Compound	Space group	Case	Functional	Strain energy Es [meV/atom]	Average in-plane stress (tensile positive) [GPa]
Ti4RuPd	P4/mmm	biaxial ε∥ = -2%, (001) plane	PBEsol	10.20	-5.107